We ran r2SCAN+U on MgZn2FeSn2O8 (P2221, #17) and found that its cell volume V is 325.1 Å³ and its number of atoms in the cell is 28.

We ran SevenNet-l3i5 (machine-learned potential) on LuAlSi (I41md, #109) and found that its unit-cell volume (12 atoms) is 234.3 Å³.

We ran r2SCAN+rVV10 on LiAlSn3 (P-4m2, #115) and found that its cell volume V (Z = 1) is 135.8 Å³.

When Mg2Pt6C (Fm-3m, #225) is calculated with LDA, the unit cell volume (36 atoms) is 504.7 Å³.

When Cu4Zn (I4/m, #87) is calculated with r²SCAN, the volume of the conventional unit cell is 118.2 Å³ and the number of formula units Z is 2.

We ran r2SCAN+rVV10 on RbLiS (P4/nmm) and found that its unit-cell volume (Z = 2) is 138.2 Å³.

When omeiite (OsAs2) is calculated with vdW-DF2, the volume of the conventional unit cell (6 atoms) is 115.4 Å³.

We ran GGA-PBEsol on GeSiCSn (P3m1, #156) and found that its unit cell volume (Z = 3) is 219.9 Å³ and its volume per atom is 18.32 Å³.

When elemental tantalum (Ta) (Im-3m, #229) is calculated with rVV10, the volume of the unit cell is 37.22 Å³ and the number of atoms in the cell is 2.

We ran r2SCAN+rVV10 on Na3Ca2YbBiSb2 (Amm2, #38) and found that its unit cell volume is 515.9 Å³ and its number of formula units Z is 2.

We ran GGA-PBEsol on Ti4N4SO (Cm, #8) and found that its conventional cell volume (20 atoms) is 332.1 Å³.

We ran optB88-vdW on Li2ThPbSe4 (P2/m) and found that its unit cell volume is 203.6 Å³ and its number of formula units Z is 1.

We ran r2SCAN+rVV10 on HfTiS4 (P2/m, #10) and found that its unit cell volume is 125.0 Å³ and its number of atoms in the cell is 6.

We ran HISS+SOC on BeAg2PbSe4 (I-4) and found that its unit cell volume is 398.9 Å³, its number of atoms in the cell is 16 and its volume per atom is 24.93 Å³.

When In2GaAlP2As2 (Cm, #8) is calculated with r²SCAN, the unit-cell volume is 388.1 Å³ and the number of formula units Z is 2.

We ran r2SCAN+U on AgTiO2 (Pmn21, #31) and found that its volume of the unit cell (80 atoms) is 1017 Å³.

We ran vdW-DF3-opt1 on TiMnRhSn (F-43m, #216) and found that its unit-cell volume is 233.0 Å³ and its number of atoms in the cell is 16.

When tin(IV) oxide (SnO2) (Cc, #9) is calculated with GGA-PBEsol, the unit cell volume (24 atoms) is 533.1 Å³ and the volume per atom is 22.21 Å³.

When L12 NiPt3 (Pm-3m) is calculated with r²SCAN, the unit cell volume (Z = 1) is 57.12 Å³.

We ran LDA on Rb4HI3 (Pm-3m, #221) and found that its cell volume V (Z = 1) is 340.0 Å³ and its volume per atom is 42.50 Å³.

We ran r2SCAN+SOC on PtPd2Au (P4/mmm) and found that its unit cell volume (4 atoms) is 62.28 Å³.

When SrCu4Ge3 (P4/mmm, #123) is calculated with HSE, the conventional cell volume is 138.8 Å³, the number of formula units Z is 1 and the volume per atom is 17.35 Å³.

When LiLaS2 (Pna21, #33) is calculated with r²SCAN, the unit cell volume is 391.5 Å³, the number of atoms in the cell is 16 and the volume per atom is 24.47 Å³.

We ran GGA-PBEsol on Zn6SeTe5 (Pmm2, #25) and found that its unit cell volume (12 atoms) is 323.1 Å³ and its volume per atom is 26.93 Å³.